r2SCAN+U predicts that Mn2FeReO6 (P21/c) has a m_h* along b of 1.8 m_e, a m_h at 3° to the (100) plane normal of 2.7 m_e and a hole effective mass at 3° from the c axis of 3.0 m_e.

r2SCAN meta-GGA predicts that Ag₈In₂Sn (C2/m, #12) has an imaginary part of the dielectric constant due to interband transitions at 0.5 eV of 96, an imaginary part of the dielectric constant due to interband transitions at 0.75 eV of 45, an imaginary part of the dielectric constant due to interband transitions at 1 eV of 29, an imaginary part of the dielectric constant due to interband transitions at 1.25 eV of 23, an imaginary part of the dielectric constant due to interband transitions at 1.5 eV of 19 and an imaginary part of the dielectric constant due to interband transitions at 2 eV of 15.

HSE06 hybrid DFT gives Sr₂CaWO₆ (P2₁/c, #14) an ε_inf of 3.77, a minimum optical phonon frequency at q = 0 of 79 1/cm and a frequency of the highest optical mode at the Γ point (LO–TO splitting included) of 832 1/cm.

r2SCAN+rVV10 gives AcBrCl₂ (Pm, #6) an actinium 6d occupation number per atom of 1.6, an actinium 5f occupation number per atom of 0.4, an Ac 5f-band center vs. VBM (occupied states) of -1.46 eV, a bromine 4p occupation number per atom of 5.3, a Br 4p-band center vs. VBM (occupied states) of -0.96 eV and a chlorine 3p occupation number per atom of 5.4.

In experiments on Ag2GeS3 (Cmc21), the formation enthalpy is -198 kJ/mol (298 K, EMF). DFT-LDA predicts that Ag₂GeS₃ (Cmc2₁, #36) has an E_f of -0.23 eV atom⁻¹.

r2SCAN meta-GGA gives BaCaAu2As2 (P-3m1) an Au–As nearest-neighbor distance of 2.60 Å, a Ca–Au nearest-neighbor distance of 3.18 Å and a Ba–As nearest-neighbor distance of 3.44 Å.

r2SCAN meta-GGA gives Na₃BP₂O₈ (C2/c, #15) a computed bandgap energy of 6.04 eV.

r2SCAN+rVV10 gives SrBiF₆ (R3̄m, #166) a total spin magnetic moment with spin-orbit coupling of 0.88 μB per formula unit.

r2SCAN meta-GGA gives Ta5Ru6Al (Immm) a lightness (L*) of 78, a CIELAB a* of 2, a b* value of 0.00 and a CIELAB chroma of 2.

When MgSeO3·6H2O (R3) is measured, the density is 2.09 g/cm³. r2SCAN+rVV10 predicts that MgSeO3·6H2O (R3) has an energy above the ground-state hull of 0.0 meV atom⁻¹, a cohesive energy of 3.78 eV atom⁻¹ and a volumetric mass density of 2.18 g/cm^3.

r2SCAN+rVV10 with HSE06 band edges gives Teᵢ in Ba₂OTe (P4/nmm, #129) (under the most favorable growth conditions for the defect) a formation energy (E_F = E_g/2) of 2.46 eV.

MACE-MPA-0 (machine-learned potential) predicts that BaNiZn (P6₃/mmc, #194) has a C44 of 20.32 GPa, a Poisson's ratio from the Hill-averaged bulk and shear moduli of 0.309, a polycrystalline longitudinal sound velocity of 3.170 km/s, a transverse wave speed c_T in a polycrystalline solid of 1.667 km/s and a Debye temperature derived from elastic moduli of 189.0 K.

r2SCAN meta-GGA predicts that ThFeAsN (P4/nmm, #129) (absolute temperature 600 K) has a median speed of heat-carrying phonons along the lowest-κ direction of 1.7 km/s and a median τ of heat-carrying phonons along the direction of lowest κ of 48 ps.

HSE06 + SOC predicts that hole transport in ordered Sn₀.₁₂₅Ge₀.₈₇₅Te (R3m, #160) has a largest ratio of power factor to scattering time at 300 K of 17 ×10¹⁰ W/(m K² s), a largest ratio of power factor to scattering time at 600 K of 45 ×10¹⁰ W/(m K² s) and a largest ratio of power factor to scattering time at 900 K of 68 ×10¹⁰ W/(m K² s).

DFT (PBEsol) predicts that Ge₂MgSSe₂ (P3̄m1, #164) has a volumetric mass density of 4.855 g/cm^3, an average nearest-neighbor distance ⟨d_NN⟩ of 2.708 Å, an a of 3.882 Å, a lattice parameter c of 9.424 Å and a mean distance between the germanium site and the 6 closest atoms of 2.742 Å.

r2SCAN+U gives RbCrUO6 (P21/c) a ΔE to next VB (same spin) of 0.21 eV.

r2SCAN meta-GGA gives CaMgAg₂ (P4/mmm, #123) (remark: metallic, and in good metals electrons carry most of the heat) a B/G of 2.27, a P-wave velocity V_P of 3.91 km/s, a transverse sound velocity of 2.06 km/s, an average elastic wave velocity v_m of 2.31 km/s, a Debye temperature (Θ_D) of 247 K and a minimum lattice thermal conductivity of 0.58 W/(m K).

HSE06 hybrid DFT gives Rb(Ag)× in Rb₂AgCrCl₆ (Fm3̄m, #225) (cell size N_atoms = 40) a computed largest spacing between adjacent energy levels near the Fermi level of 2.771 eV, a computed E_gap (HOMO-LUMO) of 2.771 eV, a total spin moment per cell of 12 μB and a highest spin magnetic moment among all atomic sites of 2.903 μB.

r2SCAN meta-GGA gives LiZn₂GaS₄ (I4̄2m, #121) (at a pressure of 10 GPa) (remark: without LO-TO splitting) a highest Γ-point phonon frequency of 519 1/cm.

r2SCAN+U predicts that CaMn(BO₃)₂ (R3̄, #148) has an energy above the ground-state hull of 11 meV atom⁻¹ and a volumetric mass density of 3.51 g/cm^3.

r2SCAN meta-GGA predicts that Sr2RhAgC (P4/mmm) has an unscreened Drude plasma frequency ħω_p of 4.20 eV, a lowest of the three principal unscreened plasma energies of 2.11 eV, a lowest plasmon energy ħω_pl of 9.40 eV, an interband transition threshold of 0.67 eV, a plasmonic quality factor −ε_1/ε_2 at 633 nm of 0.13 and a solar absorptivity of the opaque material of 49 %.

vdW-DF3-opt2 gives In2GaAlAs4 (R3m) (on the lattice of In2GaAlP4) a computed bandgap energy of 0.37 eV.

OFR2 gives W₂Co₅Ir₅ (Pmmm, #47) (superlattice period 1 + 1) (remark: doubtful: it includes the strain energy of another functional's geometry) an E_f of -0.08 eV atom⁻¹.

DFT (PBEsol) gives Cd4MgS5 (I-4m2) a volumetric mass density of 4.330 g/cm^3, an average nearest-neighbor distance ⟨d_NN⟩ of 2.502 Å, an a of 4.106 Å, a lattice parameter c of 28.86 Å and a mean distance between the magnesium site and the 4 closest atoms of 2.450 Å.